DFT results

r2SCAN+rVV10 gives NaReO4 [Cmcm] a unit cell volume (24 atoms) of 373.4 Å³ and a volume per atom of 15.56 Å³. PBEsol gives MgZn2SSeTe [P1, no. 1] a unit cell volume of 290.5 Å³ and a number of atoms in the cell of 12. r2SCAN gives Tc6RuRh [P-6m2, no. 187] a unit cell volume of 112.2 Å³, a number of formula units Z of 1 and a volume per atom of 14.02 Å³. MACE-MPA-0 (machine-learned potential) predicts that Cd2HgSeTe2 [I-4m2, no. 119] has a unit cell volume of 414.8 Å³ and a number of atoms in the cell of 12. r2SCAN predicts that Ag2CrO2 [P-3m1, no. 164] has a unit cell volume of 65.15 Å³ and a number of atoms in the cell of 5. HSE06 predicts that W2Ta [Cmcm, no. 63] has a unit cell volume (Z = 4) of 197.2 Å³. PBEsol predicts that C14 TaV2 has a unit cell volume of 175.3 Å³ and a number of atoms in the cell of 12. PBEsol predicts that KInO2 [P6_3/mmc, no. 194] has a unit cell volume (8 atoms) of 114.9 Å³. r2SCAN+rVV10 predicts that Ir3Sn2Sb [Cmcm, no. 63] has a unit cell volume (Z = 4) of 462.7 Å³. r2SCAN gives CaPd5Au6 [Cmmm] a unit cell volume (Z = 2) of 405.6 Å³ and a volume per atom of 16.90 Å³. PBE predicts that HfNbO4 [P2_1, no. 4] has a unit cell volume of 136.2 Å³ and a number of formula units Z of 2. BLYP+D3 predicts that CdMgCl4 [C2/m, no. 12] has a unit cell volume of 284.6 Å³ and a number of atoms in the cell of 12. r2SCAN+rVV10 predicts that K2NiPt2Se4 [Fmmm, no. 69] has a unit cell volume (Z = 4) of 892.1 Å³. r2SCAN-L predicts that RbBeBr3 [Cmc2_1, no. 36] has a unit cell volume of 610.4 Å³, a number of atoms in the cell of 20 and a volume per atom of 30.52 Å³. r2SCAN+rVV10 predicts that MgInAlO4 [Imma, no. 74] has a unit cell volume of 301.0 Å³ and a number of formula units Z of 4. PBEsol gives LaMoN3 [Cmcm, no. 63] a unit cell volume (Z = 4) of 296.8 Å³. r2SCAN predicts that HfMoW2O10 [Cm, no. 8] has a unit cell volume of 383.1 Å³ and a number of formula units Z of 2. r2SCAN gives FeNi4Zn3 [P4/mmm, no. 123] a unit cell volume (Z = 1) of 92.32 Å³. SevenNet-l3i5 (machine-learned potential) predicts that β-Sn [I4_1/amd, no. 141] has a unit cell volume (4 atoms) of 113.5 Å³. PBEsol+D3(BJ) gives Li3AuSe2 [R-3c] a unit cell volume (hexagonal axes, 36 atoms) of 644.3 Å³. SCAN gives HfTiSiGeO8 [Imm2, no. 44] a unit cell volume of 239.7 Å³, a number of atoms in the cell of 24 and a volume per atom of 9.988 Å³. rigid-ion Morse (force field) predicts that ferroelectric orthorhombic ZrO2 has a unit cell volume (12 atoms) of 136.9 Å³. MS1 gives Ni4Au3In3 [P2/m, no. 10] a unit cell volume of 163.6 Å³ and a number of atoms in the cell of 10. r2SCAN gives SrAg2SiSeS3 [P1, no. 1] a unit cell volume of 182.3 Å³ and a number of formula units Z of 1. r2SCAN+rVV10 predicts that Na2GaH5 [I4_1/amd, no. 141] has a unit cell volume of 453.8 Å³, a number of atoms in the cell of 32 and a volume per atom of 14.18 Å³. PBEsol gives TaW2N3 [P4/mmm, no. 123] a unit cell volume of 70.29 Å³ and a number of formula units Z of 1. r2SCAN gives YAuAgIn [F-43m, no. 216] a unit cell volume of 334.7 Å³, a number of atoms in the cell of 16 and a volume per atom of 20.92 Å³. PBEsol predicts that SnGeSe4 [P-42c] has a unit cell volume (12 atoms) of 337.4 Å³ and a volume per atom of 28.12 Å³. HSEsol predicts that olivine-type Ca2SiSe4 has a unit cell volume of 775.3 Å³ and a number of formula units Z of 4. r2SCAN gives TcAlSi [I4mm, no. 107] a unit cell volume (6 atoms) of 80.10 Å³. PET-OMAD-S (machine-learned potential) predicts that antiperovskite Ca3NBi [Pm-3m] has a unit cell volume (Z = 1) of 113.6 Å³. PBEsol gives Mo3CrN4 [P-3m1] a unit cell volume (8 atoms) of 74.58 Å³ and a volume per atom of 9.323 Å³.